Calculations on Pt$_2$Ca$_8$Sb (C2/m, #12) with r2SCAN yield a D(E$_F$) of 0.51 per eV per atom.